Calculated properties

| crystal | symmetry | case | functional | result |
|---|---|---|---|---|
| BaAuSn3 | I4mm | neutral Sn vacancy, site 4b at 0 0.5 0.25, Sn-rich | DFT (r2SCAN) | unrelaxed formation energy E_f 0.98 eV |
| CePd2Si2 | I4/mmm | - | DFT (r2SCAN) | bandwidth of hyperbolic dispersion 0.00 eV; avg. Im ε_inter for λ from 800 to 2500 nm 38 |